formula; symmetry; functional; result
Al5Co2; C2/m, No. 12; LDA; volume of the unit cell (Z = 2) 175.2 Å³
Ga3AlO6; Cm, No. 8; PBEsol; "volume of the unit cell 204.8 Å³; number of formula units Z 2; volume per atom 10.24 Å³"
Sc3Ga2N5; Immm; r2SCAN; "volume of the unit cell 213.6 Å³; number of formula units Z 2"
t-SnBaF4; -; r2SCAN+rVV10; volume of the unit cell (Z = 2) 201.5 Å³
Zn2RhY3; P4/mmm, No. 123; MS-B86bl; "volume of the unit cell (Z = 1) 131.6 Å³; volume per atom 21.94 Å³"
Al2Se3; P1; HSEsol; volume of the unit cell (20 atoms) 491.0 Å³
Ga2Li2SeS3; C2, No. 5; r2SCAN; "volume of the unit cell 331.8 Å³; number of formula units Z 2; volume per atom 20.73 Å³"
InAg2Ta; F-43m, No. 216; LDA; volume of the unit cell (16 atoms) 277.6 Å³
Al3PAs2; Imm2, No. 44; PET-OMAD-S (machine-learned potential); "volume of the unit cell 264.3 Å³; number of atoms in the cell 12; volume per atom 22.03 Å³"
Li2MgGeS4; I-42m, No. 121; PBEsol; "volume of the unit cell 325.2 Å³; number of atoms in the cell 16"
AcCCl; C2/m, No. 12; r2SCAN+rVV10; "volume of the unit cell 298.1 Å³; number of atoms in the cell 12"
Ga2Ti6BC; Fm-3m, No. 225; PET-MAD-S 1.6 (machine-learned potential); "volume of the unit cell (Z = 4) 589.6 Å³; volume per atom 14.74 Å³"
Pd2BaP2; P4/mmm, No. 123; PBE; "volume of the unit cell (5 atoms) 105.2 Å³; volume per atom 21.05 Å³"
MgVGe; P4/nmm; r2SCAN; "volume of the unit cell (Z = 2) 102.0 Å³; volume per atom 17.00 Å³"
TaGaO4; I-4m2, No. 119; r2SCAN; volume of the unit cell (12 atoms) 145.5 Å³
Lu2Sc2Cu4O4SeS3; I4mm; r2SCAN; "volume of the unit cell 462.8 Å³; number of atoms in the cell 32; volume per atom 14.46 Å³"
VCrIr3Mn3; P-6m2; SevenNet-l3i5 (machine-learned potential); "volume of the unit cell (8 atoms) 103.7 Å³; volume per atom 12.97 Å³"
SnCo2RbCl8; R-3, No. 148; r2SCAN+U+rVV10; volume of the unit cell (hexagonal axes, 36 atoms) 937.1 Å³
CdPbSe2; R3m, No. 160; HISS+SOC; volume of the unit cell (hexagonal axes, 24 atoms) 796.7 Å³
Co2TaY2; Immm, No. 71; PBEsol; volume of the unit cell (10 atoms) 185.9 Å³
In3CdSr2; Cm, No. 8; HSE06; "volume of the unit cell 357.3 Å³; number of formula units Z 2; volume per atom 29.78 Å³"
GeTaCSn; Pmm2, No. 25; PBEsol; volume of the unit cell (Z = 1) 77.85 Å³
RuHf2Si2; P4/mbm, No. 127; r2SCAN; "volume of the unit cell 161.7 Å³; number of atoms in the cell 10; volume per atom 16.17 Å³"
LiSbTe2; Pnnm, No. 58; LDA; "volume of the unit cell (8 atoms) 222.4 Å³; volume per atom 27.80 Å³"
Y2MgS4; P-6m2, No. 187; PBE; volume of the unit cell (7 atoms) 198.2 Å³
PaBiK2O6; Fm-3m, No. 225; r2SCAN; "volume of the unit cell 619.2 Å³; number of atoms in the cell 40"
Hf3TeO8; P21/c; r2SCAN; volume of the unit cell (48 atoms) 594.7 Å³
AlNi6Ge; P4/mmm, No. 123; r2SCAN; "volume of the unit cell 87.92 Å³; number of formula units Z 1"
BiAu3Na2RbSb; R3m, No. 160; r2SCAN; volume of the unit cell (hexagonal axes, 24 atoms) 665.8 Å³
MgLa2GeO6; P21/c, No. 14; r2SCAN; "volume of the unit cell 235.0 Å³; number of formula units Z 2"
HgPt2Te3; P-3m1, No. 164; optB88-vdW; volume of the unit cell (Z = 2) 308.6 Å³
ZrO2; P-43m, No. 215; HSE06; volume of the unit cell (12 atoms) 132.2 Å³